Formula	Space group	Theory	Result
TiAl3-type Ga3Nb	-	vdW-DF-cx	unit cell volume 124.8 Å³; number of atoms in the cell 8; volume per atom 15.60 Å³
rhombohedral ordered Ga1.5Al0.5O3	R3, rhombohedral	PET-OMat-S (machine-learned potential)	unit cell volume (hexagonal axes) 292.3 Å³; number of atoms in the cell 30
rhombohedral BaO7W2	R-3m, rhombohedral	HSE06 hybrid DFT	unit cell volume (hexagonal axes, Z = 3) 919.2 Å³
tetragonal CuGe3Sr	I4mm, tetragonal	PET-OMAD-S (machine-learned potential)	unit cell volume (10 atoms) 195.3 Å³
P-gold(I) bromide	-	MACE-MPA-0+D3(BJ) (machine-learned potential)	unit cell volume (Z = 4) 219.6 Å³
cubic HfO6Pb2Ti	Fm-3m, cubic	SCAN	unit cell volume 515.1 Å³; number of formula units Z 4
monoclinic AgLiLu2Mg8S12	Pm, monoclinic	r2SCAN meta-GGA	unit cell volume 457.9 Å³; number of formula units Z 1
K2AcScTe4	P2/m	r2SCAN+rVV10	unit cell volume 292.9 Å³; number of atoms in the cell 8; volume per atom 36.61 Å³